* scandium osmium carbide Sc₃OsC₄ (space group Immm, orthorhombic): r²SCAN+rVV10 cell volume V (16 atoms) 183.4 Å³, volume per atom 11.46 Å³
* GeSSe (space group P3m1, trigonal): r²SCAN+rVV10 unit cell volume 64.12 Å³, number of formula units Z 1
* Rh-Co-Al compound Rh₅CoAl₆ (space group Cmmm, orthorhombic): DFT-HSE06 cell volume V 307.0 Å³, number of atoms in the cell 24
* Ca-Mg-In compound Ca₂MgIn₆ (space group P-3m1, trigonal): DFT-r2SCAN volume of the conventional unit cell (Z = 1) 237.7 Å³
* Ni-Pt-Co compound NiPt₂Co (space group P4/mmm, tetragonal): HSE12 volume of the unit cell (Z = 1) 55.22 Å³
* CCuNb₂S₂ (space group P3m1, trigonal): DFT-HSE06 unit cell volume 87.48 Å³, number of atoms in the cell 6, volume per atom 14.58 Å³
* CN₂Zn (space group R-3m, rhombohedral): DFT-r2SCAN conventional cell volume (hexagonal axes, 12 atoms) 127.1 Å³
* As₂NiO₆ (space group P-31m, trigonal): DFT-r2SCAN unit cell volume 87.39 Å³, number of formula units Z 1
* S₂SeTe₂Zn₅ (space group C222₁, orthorhombic): Stillinger-Weber (force field) cell volume V 958.5 Å³, number of formula units Z 4
* HgTe (space group F-43m): TM volume of the unit cell (Z = 4) 278.3 Å³
* AlB₂Fe₂ MAB phase: DFT-r2SCAN cell volume V (Z = 2) 90.61 Å³, volume per atom 9.061 Å³
* Hf₂S₄Se₂Zr (space group P3m1, trigonal): vdW-DF-cx cell volume V (9 atoms) 202.2 Å³, volume per atom 22.46 Å³
* strontium tin oxide SrSnO₃ (space group P4/mbm, tetragonal): MACE-MPA-0 (machine-learned potential) unit cell volume 137.2 Å³, number of formula units Z 2
* Cu-Au-Al compound Cu₄AuAl (space group C2/m, monoclinic): DFT-r2SCAN volume of the unit cell 155.8 Å³, number of atoms in the cell 12
* ErGa3 (space group Pm-3m): DFT-PBE unit cell volume 76.80 Å³, number of atoms in the cell 4
* antifluorite Mg₂Sn (space group Fm-3m, cubic): r²SCAN+rVV10 volume of the unit cell (12 atoms) 306.4 Å³, volume per atom 25.53 Å³
* GaLiSSe (space group I2₁2₁2₁, orthorhombic): SevenNet-0 (machine-learned potential) cell volume 356.3 Å³, number of atoms in the cell 16
* Pd-Au compound PdAu (space group R-3m, rhombohedral): EAM (force field) volume of the unit cell (hexagonal axes) 95.06 Å³, number of formula units Z 3
* Mn3BN3 (space group P4/mmm): DFT-PBEsol conventional cell volume (7 atoms) 58.77 Å³
* InAlSb2 (space group P-4m2): DFT-PBE cell volume (4 atoms) 132.4 Å³, volume per atom 33.10 Å³
* Nb-Rh compound Nb₂Rh (space group Fmmm, orthorhombic): rev-vdW-DF2 cell volume V 200.2 Å³, number of atoms in the cell 12
* As₈O₁₁ (space group P-1, triclinic): DFT-r2SCAN unit cell volume 646.8 Å³, number of formula units Z 2
* KInW2O8 (space group P-3m1): PET-OMat-S (machine-learned potential) unit cell volume (Z = 1) 228.7 Å³
* AsIn₃PSb (space group Cm, monoclinic): MACE-MPA-0 (machine-learned potential) cell volume (Z = 2) 364.7 Å³